| Compound | Space group | Method | Result |
|---|---|---|---|
| RhPdAgF₆ | P4₂nm | r²SCAN | average spin moment per Pd atom including induced moments 2 μ_B |
| Sn₂EuI₆ | R-3m | r²SCAN+U | average spin moment per Eu atom including induced moments 6.96 μ_B |